Nb3 Ta4 (space group R-3m) by DFT (r2SCAN) → interband ε2 (0.5 eV) 23, interband ε2 (0.75 eV) 8.5, interband ε2 (1 eV) 7.5, interband ε2 (1.25 eV) 8.8, interband ε2 (1.5 eV) 8.8, interband ε2 (2 eV) 9.2